DFT (r2SCAN) run on MgAl₂SiF₁₂ (No. 148) finished: ion-clamped dielectric constant (r²SCAN) = 1.95
r2SCAN+rVV10 run on C₁₁H₁₀Cl₂N₄OZn (No. 43) finished: shear elastic modulus = 6.0 GPa, Young's modulus = 16.0 GPa, Poisson's ratio = 0.33, crystal density = 1.68 g/cm^3, incompressibility K = 14.7 GPa, universal anisotropic index = 0.55
r2SCAN+rVV10 run on CrPHS (No. 160) finished: electron mass m* in the basal (ab) plane = 0.80 m₀
DFT (r2SCAN) run on Ca₂C₁₂As (No. 164) finished: magnetic moment per atom = 0.00 μB/atom
DFT (r2SCAN) run on La₂InGe₂ (No. 55) finished: density of states at the Fermi level = 0.38 per eV per atom
r2SCAN+rVV10+SOC run on nickel(II) telluride (NiTe) (No. 160), (112̄0) face, 20.7 Å thin film (remark: doubtful: it includes the strain energy of another functional's geometry) finished: surface energy = 0.73 J m⁻²
DFT (PBEsol) run on ordered Hg₀.₅Zn₀.₅SnSe₂ (No. 12) finished: crystal density = 7.312 g/cm^3, average nearest-neighbor distance = 2.728 Å, lattice parameter a = 13.18 Å, b-axis lattice constant = 4.042 Å, length of lattice vector c = 7.107 Å, cell angle beta (conventional cell) = 100.6 degrees
r2SCAN+rVV10 run on Ba₂(O₂)F₂ (No. 12) finished: ΔEf = -3.18 eV/atom
DFT (r2SCAN) run on Rb₃NbSeTe₃ (No. 160), (0001) biaxial strain, ε = +1.2% (remark: without LO-TO splitting) finished: highest Γ-point phonon frequency = 317 cm^-1
hybrid DFT (HSE06) run on wurtzite AlN (P63mc), Hf on Al's site next to Si on Al's site (remark: the host may rearrange around Hf_Al–Si_Al(-2)) finished: total magnetization for charge state q = -2 = 0 Bohr magnetons
DFT (r2SCAN) run on orthoferrite ytterbium ferrite (remark: the magnetic order is undecided) finished: magnetic moment per atom = 0.00 μB/atom [expt.: saturation moment per atom 0.009 μB (orthoferrite, in a saturating field, weak ferromagnetic moment of canted antiferromagnet)]
r2SCAN+rVV10 run on SiGe(110) covered by LaTaO₄(100) finished: separation work = 1.05 J m⁻², minimum atom–atom distance between film and substrate = 1.73 Å, interface dipole = -2.04 eV
DFT (r2SCAN) run on thiospinel zinc thiochromite finished: E_VBM − E_VBM(opposite spin) = 0.14 eV, spin splitting between the conduction band edges = 0.61 eV
DFT (r2SCAN) run on Mg₄In₄Ga (No. 139) finished: K0 = 47 GPa
a dielectric-dependent hybrid + SOC run on β-Al0.25In0.25Ga1.5O3/β-Al0.5In0.5GaO3 on β-Al0.25In0.25Ga1.5O3(−201) finished: CBO (β-Al₀.₅In₀.₅GaO₃ − β-Al₀.₂₅In₀.₂₅Ga₁.₅O₃) = 0.0564 eV, calculated bandgap of β-Al₀.₂₅In₀.₂₅Ga₁.₅O₃ = 4.95 eV, calculated bandgap of β-Al₀.₅In₀.₅GaO₃ = 4.75 eV
r2SCAN+rVV10 run on Mg₂HgTe₃ (No. 119) finished: shear elastic modulus = 13 GPa, Young's modulus = 35 GPa